Q: What does r2SCAN+U shifted to the HSE06 gap give for cubic Rb$_3$CrF$_6$ (space group Fm$\bar{3}$m)?
A: The absorption threshold for vertical transitions at α = 10 μm⁻¹ is 8.87 eV, the 589 nm absorption coefficient due to k-conserving transitions is 0.00 per μm and the ideal solar cell efficiency η (thickness L = 0.5 μm, direct absorption) is 0.0 %.

Task: estimate the r2SCAN shifted to the HSE06 gap result for cubic cesium nickel ferrocyanide (space group Fm$\bar{3}$m).
Answer: absorption threshold for vertical transitions at α = 10 μm⁻¹ 7.28 eV, 589 nm absorption coefficient due to k-conserving transitions 0.00 per μm and ideal solar cell efficiency η (thickness L = 0.5 μm, direct absorption) 0.0 %

Task: estimate the r2SCAN shifted to the HSE06 gap result for Nd3Ga5O12 (space group Ia-3d).
Answer: absorption threshold for vertical transitions at α = 10 μm⁻¹ 6.18 eV, 589 nm absorption coefficient due to k-conserving transitions 0.00 per μm and ideal solar cell efficiency η (thickness L = 0.5 μm, direct absorption) 0.0 %

Q: What does r2SCAN shifted to the HSE06 gap give for cubic EuInF$_6$ (space group Fm$\bar{3}$m)?
A: The absorption threshold for vertical transitions at α = 10 μm⁻¹ is 7.76 eV, the 589 nm absorption coefficient due to k-conserving transitions is 0.00 per μm and the ideal solar cell efficiency η (thickness L = 0.5 μm, direct absorption) is 0.0 %.

Task: estimate the r2SCAN+U shifted to the HSE06 gap result for cubic Rb$_2$LiCeI$_6$ (space group Fm$\bar{3}$m).
Answer: absorption threshold for vertical transitions at α = 10 μm⁻¹ 5.83 eV, 589 nm absorption coefficient due to k-conserving transitions 0.00 per μm and ideal solar cell efficiency η (thickness L = 0.5 μm, direct absorption) 0.0 %

Task: estimate the r2SCAN shifted to the HSE06 gap result for YScF6 (space group Fm-3m).
Answer: absorption threshold for vertical transitions at α = 10 μm⁻¹ 9.85 eV, 589 nm absorption coefficient due to k-conserving transitions 0.00 per μm and ideal solar cell efficiency η (thickness L = 0.5 μm, direct absorption) 0.0 %

Task: estimate the r2SCAN+rVV10 shifted to the HSE06 gap result for KLi3Ca4Cl12 (space group Im-3).
Answer: absorption threshold for vertical transitions at α = 10 μm⁻¹ 7.41 eV, 589 nm absorption coefficient due to k-conserving transitions 0.00 per μm and ideal solar cell efficiency η (thickness L = 0.5 μm, direct absorption) 0.0 %

Q: What does r2SCAN+rVV10 shifted to the HSE06 gap give for cubic Rb$_2$LiGdBr$_6$ (space group Fm$\bar{3}$m)?
A: The absorption threshold for vertical transitions at α = 10 μm⁻¹ is 6.31 eV, the 589 nm absorption coefficient due to k-conserving transitions is 0.00 per μm and the ideal solar cell efficiency η (thickness L = 0.5 μm, direct absorption) is 0.0 %.

Q: What does r2SCAN+U shifted to the HSE06 gap give for orthorhombic Cs$_2$KCoF$_6$ (space group Immm)?
A: The absorption threshold for vertical transitions at α = 10 μm⁻¹ is 5.26 eV, the 589 nm absorption coefficient due to k-conserving transitions is 0.00 per μm and the ideal solar cell efficiency η (thickness L = 0.5 μm, direct absorption) is 0.0 %.

Q: What does r2SCAN shifted to the HSE06 gap give for pyrochlore Am$_2$Hf$_2$O$_7$?
A: The absorption threshold for vertical transitions at α = 10 μm⁻¹ is 3.25 eV, the 589 nm absorption coefficient due to k-conserving transitions is 0.00 per μm and the ideal solar cell efficiency η (thickness L = 0.5 μm, direct absorption) is 3.3 %.

Q: What does r2SCAN+rVV10 shifted to the HSE06 gap give for triclinic C$_{14}$H$_{10}$N$_2$O$_4$PtS$_4$ (space group P$\bar{1}$)?
A: The absorption threshold for vertical transitions at α = 10 μm⁻¹ is 2.63 eV and the ideal solar cell efficiency η (thickness L = 0.5 μm, direct absorption) is 26.6 %.

Q: What does r2SCAN shifted to the HSE06 gap give for K4MnNp3O12 (space group Im-3m)?
A: The absorption threshold for vertical transitions at α = 10 μm⁻¹ is 4.01 eV, the 589 nm absorption coefficient due to k-conserving transitions is 0.00 per μm and the ideal solar cell efficiency η (thickness L = 0.5 μm, direct absorption) is 2.0 %.

Q: What does r2SCAN+U shifted to the HSE06 gap give for monoclinic Na$_3$CoF$_7$ (space group Cm)?
A: The absorption threshold for vertical transitions at α = 10 μm⁻¹ is 2.10 eV and the ideal solar cell efficiency η (thickness L = 0.5 μm, direct absorption) is 14.9 %.